Simulation summary

Calculations on hexagonal Al₂Pd₃ in #194 with DFT-r2SCAN yield a plasma frequency of 3.52 eV, a rms Fermi velocity of 5.67 ×10⁵ m/s, a resistivity times mean free path of 24.1 ×10⁻¹⁶ Ω m², a lowest plasma frequency of 3.29 eV, a highest plasma frequency of 3.93 eV and a resistivity times mean free path along best axis of 21.0 ×10⁻¹⁶ Ω m².
Calculations on La3Rh2Ag2Ge4 in Immm with DFT-r2SCAN yield a plasma frequency of 3.06 eV, a rms Fermi velocity of 3.63 ×10⁵ m/s, a resistivity times mean free path of 20.3 ×10⁻¹⁶ Ω m², a lowest plasma frequency of 2.87 eV, a highest plasma frequency of 3.26 eV and a resistivity times mean free path along best axis of 17.5 ×10⁻¹⁶ Ω m².
Calculations on triclinic Zn₄Ag₇Mg in #2 with DFT-r2SCAN yield a plasma frequency of 7.08 eV, a rms Fermi velocity of 11.5 ×10⁵ m/s, a resistivity times mean free path of 12.0 ×10⁻¹⁶ Ω m², a lowest plasma frequency of 6.46 eV, a highest plasma frequency of 7.75 eV and a resistivity times mean free path along best axis of 10.5 ×10⁻¹⁶ Ω m².
Calculations on tetragonal Sn₄RhFe in #97 with DFT-r2SCAN yield a plasma frequency of 3.09 eV, a rms Fermi velocity of 3.73 ×10⁵ m/s, a resistivity times mean free path of 20.5 ×10⁻¹⁶ Ω m², a lowest plasma frequency of 3.05 eV, a highest plasma frequency of 3.18 eV and a resistivity times mean free path along best axis of 19.3 ×10⁻¹⁶ Ω m².
Calculations on orthorhombic Ru₂ThB₂ in #70 with DFT-r2SCAN yield a plasma frequency of 3.44 eV, a rms Fermi velocity of 4.90 ×10⁵ m/s, a resistivity times mean free path of 21.3 ×10⁻¹⁶ Ω m², a lowest plasma frequency of 2.89 eV, a highest plasma frequency of 4.11 eV and a resistivity times mean free path along best axis of 15.3 ×10⁻¹⁶ Ω m².
Calculations on tetragonal AlPt₄Mn₃ in #139 with DFT-r2SCAN yield a plasma frequency of 3.92 eV, a rms Fermi velocity of 6.58 ×10⁵ m/s, a resistivity times mean free path of 22.5 ×10⁻¹⁶ Ω m², a lowest plasma frequency of 3.68 eV, a highest plasma frequency of 4.37 eV and a resistivity times mean free path along best axis of 18.3 ×10⁻¹⁶ Ω m².
With DFT-r2SCAN, we obtain for CsPa2O6 in Fd-3m a plasma frequency of 0.94 eV, a rms Fermi velocity of 1.11 ×10⁵ m/s, a resistivity times mean free path of 69.9 ×10⁻¹⁶ Ω m² and a spin polarisation of current of -97 %.
With DFT-r2SCAN, we obtain for Ni2AuSn2Sb2 in R-3m a plasma frequency of 5.49 eV, a rms Fermi velocity of 7.26 ×10⁵ m/s, a resistivity times mean free path of 12.6 ×10⁻¹⁶ Ω m², a lowest plasma frequency of 4.77 eV, a highest plasma frequency of 5.82 eV and a resistivity times mean free path along best axis of 11.4 ×10⁻¹⁶ Ω m².